Computed values

crystal & space group & system & theory & remark & result \\
\hline
AgBSe2 & I-42d & - & DFT (r2SCAN) & - & B–Se nearest-neighbor distance 2.09 Å; Ag–Se nearest-neighbor distance 2.66 Å \\
ordered In₀.₅Ga₀.₅S & I4/mcm & - & DFT (r2SCAN) & - & hole eff. mass (ab plane) 0.38 m₀; c-axis hole effective mass 2.2 m₀ \\
Zr₁₈.₁₈Al₁₈.₁₈O₆₃.₆₄ glass (at.%) & - & H interstitial, site average & hybrid DFT (HSE06) & this method missed its lab check; a learned potential made the glass & vertical charge transition level above the VBM, charge -1 to 0 0.20 eV; vertical charge transition level below the CBM, charge -1 to 0 5.14 eV \\
stannite SnZnCu₂Se₄ & - & - & DFT (PBEsol) & - & lowest zone-centre optic mode frequency (negative when imaginary) 56.18 cm-1 \\
Ce3Pb5Sn2 & Cmmm & - & DFT (r2SCAN) & - & magnetization 0.046 T; electron spin polarisation at εF 1 % \\
ordered CuGa₀.₅Al₀.₅SeS (111̄) & C2 & - & HSE06, as a correction to r2SCAN+rVV10 & - & surface ionisation potential at the HSE06 level 5.98 eV; E_vac − EC (HSE06) 3.76 eV \\
amorphous In63Ga29Sn8 oxide & - & - & r2SCAN+rVV10 & a learned potential made the glass & vibrational specific heat (harmonic, T = 100 K) 0.172 J g⁻¹ K⁻¹; vibrational specific heat (harmonic, T = 150 K) 0.251 J g⁻¹ K⁻¹; vibrational specific heat (harmonic, T = 200 K) 0.312 J g⁻¹ K⁻¹; vibrational specific heat (harmonic, T = 250 K) 0.356 J g⁻¹ K⁻¹; vibrational specific heat (harmonic, T = 300 K) 0.388 J g⁻¹ K⁻¹; vibrational specific heat (harmonic, T = 400 K) 0.429 J g⁻¹ K⁻¹ \\
GaPdDy & Pnma & - & DFT (r2SCAN) & - & average Bader volume of Dy 16.8 Å3; average Bader volume of Pd 23.4 Å3; average Bader volume of Ga 18.0 Å3 \\
Ge₂₈Se₂₀S₅₂ glass & - & - & r2SCAN+rVV10 & a learned potential made the glass & average Born dynamical charge of germanium 2.46 e; average Born dynamical charge of sulfur -1.09 e; average Born dynamical charge of selenium -0.61 e \\
AgAu2Sn6 & C2/m & - & DFT (r2SCAN) & - & bare plasma frequency ωpl 4.17 eV; rms band velocity at the Fermi level 7.57 ×10⁵ m/s; bulk resistivity × electron mean free path 22.3 ×10⁻¹⁶ Ω m²; minimum unscreened plasma frequency 3.55 eV; largest principal plasma frequency 4.72 eV; resistivity–mean free path product along the best axis 18.4 ×10⁻¹⁶ Ω m² \\
hcp Ti & - & - & DFT (r2SCAN) & - & superconducting transition temperature for μ* = 0.10 3.3 K; superconducting transition temperature for μ* = 0.16 1.3 K \\
ZrS₃ & P2₁/m & Cu-on-S substitution (site 1 of 3), site fraction 1/24 & DFT-LDA & doubtful: it includes the strain energy of another functional's geometry & substitution energy 1.32 eV \\